| Compound | Symmetry | Functional | Result |
|---|---|---|---|
| ScZrCu2 | P4/mmm | r²SCAN | elastic constant (C11) 146 GPa; elastic constant (C12) 87.6 GPa; elastic constant (C13) 86.7 GPa; elastic constant (C33) 156 GPa; elastic constant (C44) 43.7 GPa; elastic constant (C66) 44.7 GPa |
| InFe4BaO7 | P2_1 | r2SCAN+U | elastic constant (C44) 49.9 GPa; elastic constant (C55) 29.1 GPa; elastic constant (C66) 48.4 GPa; elastic constant (C15) 1.3 GPa; elastic constant (C25) -0.3 GPa; elastic constant (C35) -4.0 GPa |
| AlRu2Ca2 | Immm | r²SCAN | elastic constant (C11) 154 GPa; elastic constant (C12) 97.8 GPa; elastic constant (C13) 33.5 GPa; elastic constant (C22) 184 GPa; elastic constant (C23) 56.0 GPa; elastic constant (C33) 110 GPa |
| Ir3LaGe2 | P6/mmm | r²SCAN | elastic constant (C11) 324 GPa; elastic constant (C12) 93.9 GPa; elastic constant (C13) 134 GPa; elastic constant (C33) 387 GPa; elastic constant (C44) 88.4 GPa |
| SmKP2S6 | P2_1 | r²SCAN | elastic constant (C46) 2.0 GPa |
| BaZr2O5 | C2/m | r²SCAN | elastic constant (C44) 76.8 GPa; elastic constant (C55) 41.7 GPa; elastic constant (C66) 52.3 GPa; elastic constant (C15) 1.0 GPa; elastic constant (C25) -6.4 GPa; elastic constant (C35) -10.7 GPa |
| Fe3OF5 | C2/m | r2SCAN+U | elastic constant (C46) 15.6 GPa |
| Al4CoZnO8 | F-43m | r2SCAN+U and HSE06 | elastic constant (C11) 300 GPa; elastic constant (C12) 169 GPa; elastic constant (C44) 144 GPa |
| Mg2In | P-1 | r²SCAN | elastic constant (C45) 0.1 GPa; elastic constant (C46) 0.7 GPa; elastic constant (C56) 0.7 GPa |
| NiCuSe2 | P-1 | r²SCAN | elastic constant (C45) -2.6 GPa; elastic constant (C46) 1.8 GPa; elastic constant (C56) 1.8 GPa |
| CdZnSe2 | Pmn21 | r2SCAN+rVV10 | elastic constant (C44) 17.6 GPa; elastic constant (C55) 16.7 GPa; elastic constant (C66) 19.1 GPa |
| H2SeO4 | P2_12_12_1 | r2SCAN+rVV10 | elastic constant (C44) 14.7 GPa; elastic constant (C55) 14.3 GPa; elastic constant (C66) 14.7 GPa |
| NiSrP | P2_13 | r²SCAN | elastic constant (C11) 118 GPa; elastic constant (C12) 66.6 GPa; elastic constant (C44) 48.5 GPa |
| monoclinic SF6 | - | r2SCAN+rVV10 | elastic constant (C44) 7.8 GPa; elastic constant (C55) 4.7 GPa; elastic constant (C66) 6.2 GPa; elastic constant (C15) 2.1 GPa; elastic constant (C25) -1.9 GPa; elastic constant (C35) -0.2 GPa |
| AlGa12Zn3 | P-1 | r²SCAN | elastic constant (C24) 7.6 GPa; elastic constant (C25) 1.6 GPa; elastic constant (C26) 8.8 GPa; elastic constant (C34) 3.2 GPa; elastic constant (C35) 3.4 GPa; elastic constant (C36) -0.5 GPa |
| Pd6B | C2/c | r²SCAN | elastic constant (C46) 11.7 GPa |